Computed values

MS1 gives orthorhombic In₂Al₂PSb₃ (space group Pmm2, No. 25) a cell volume of 238.0 Å³ and a number of formula units Z of 1.